{"compound": "tetragonal BaFeSi4O10", "space_group": "P4/ncc, #130", "method": "B3LYP", "unit cell volume [Å³]": 945.3, "number of formula units Z": 4}
{"compound": "Ti2Ga", "space_group": "I4/mmm", "method": "optB86b-vdW", "unit cell volume (Z = 2) [Å³]": 96.22}
{"compound": "chalcopyrite cadmium germanium arsenide", "method": "PBEsol", "volume of the conventional unit cell [Å³]": 401.0, "number of atoms in the cell": 16, "volume per atom [Å³]": 25.06}
{"compound": "BaSiAt", "space_group": "I-4", "method": "r²SCAN", "conventional cell volume (24 atoms) [Å³]": 1063, "volume per atom [Å³]": 44.28}
{"compound": "tetragonal Na2HgSiS4", "space_group": "I-4, #82", "method": "r²SCAN+rVV10", "unit cell volume [Å³]": 380.0, "number of formula units Z": 2}
{"compound": "orthorhombic Zr3SiS", "space_group": "Cmcm, #63", "method": "HSE12", "conventional cell volume [Å³]": 381.8, "number of formula units Z": 4, "volume per atom [Å³]": 19.09}
{"compound": "CaSnN2", "space_group": "R-3m", "method": "r²SCAN", "cell volume V (hexagonal axes, Z = 3) [Å³]": 156.7, "volume per atom [Å³]": 13.06}
{"compound": "cubic perovskite BaFeO3", "method": "PBEsol", "unit cell volume (Z = 1) [Å³]": 58.61}
{"compound": "hexagonal FeWN2", "space_group": "P63/mmc, #194", "method": "r²SCAN", "unit cell volume (8 atoms) [Å³]": 78.56}
{"compound": "orthorhombic Nd2NiO4", "space_group": "Fmmm, #69", "method": "rigid-ion Morse (force field)", "unit-cell volume [Å³]": 378.5, "number of formula units Z": 4}
{"compound": "monoclinic Pd6B", "space_group": "C2/c, #15", "method": "PBEsol", "unit-cell volume [Å³]": 382.5, "number of formula units Z": 4, "volume per atom [Å³]": 13.66}
{"compound": "tetragonal TlCu2S2", "space_group": "I4/mmm, #139", "method": "HSEsol", "unit cell volume [Å³]": 183.2, "number of atoms in the cell": 10, "volume per atom [Å³]": 18.32}
{"compound": "rhombohedral InSb3S6", "space_group": "R3m, #160", "method": "PBE+D3(BJ)", "unit cell volume (hexagonal axes) [Å³]": 698.4, "number of formula units Z": 3}
{"compound": "rhombohedral CaCrN2", "space_group": "R-3m, #166", "method": "r²SCAN+rVV10", "volume of the conventional unit cell (hexagonal axes) [Å³]": 129.5, "number of formula units Z": 3}
{"compound": "rhombohedral SrMoF6", "space_group": "R-3m, #166", "method": "SevenNet-0 (machine-learned potential)", "conventional cell volume (hexagonal axes, Z = 3) [Å³]": 344.2}
{"compound": "ZnPbAsSb", "space_group": "Cc", "method": "PET-MAD-S 1.6 (machine-learned potential)", "unit cell volume (Z = 4) [Å³]": 473.3}
{"compound": "orthorhombic tantalum pentoxide", "space_group": "Pmmn, #59", "method": "PBE", "volume of the unit cell [Å³]": 198.4, "number of atoms in the cell": 14, "volume per atom [Å³]": 14.17}
{"compound": "Y2Al5InN8", "space_group": "R-3m", "method": "PBEsol", "unit cell volume (hexagonal axes, 48 atoms) [Å³]": 495.1, "volume per atom [Å³]": 10.32}
{"compound": "monoclinic La2NICl2", "space_group": "C2/m, #12", "method": "r²SCAN+rVV10", "cell volume (24 atoms) [Å³]": 668.4, "volume per atom [Å³]": 27.85}
{"compound": "monoclinic lanthanum beryllate", "space_group": "C2/c, #15", "method": "r²SCAN", "volume of the unit cell (Z = 4) [Å³]": 411.5}
{"compound": "monoclinic Ni2Pt5B4", "space_group": "C2/m, #12", "method": "r²SCAN", "unit cell volume [Å³]": 254.8, "number of formula units Z": 2}
{"compound": "NaB5C", "space_group": "P4/mmm", "method": "r²SCAN", "unit cell volume [Å³]": 134.4, "number of atoms in the cell": 14}
{"compound": "hexagonal Re3Ru5", "space_group": "P-6m2, #187", "method": "r²SCAN", "volume of the unit cell (Z = 1) [Å³]": 111.5}
{"compound": "rhombohedral YAl4N5", "space_group": "R-3m, #166", "method": "PBE", "unit cell volume (hexagonal axes) [Å³]": 289.8, "number of formula units Z": 3}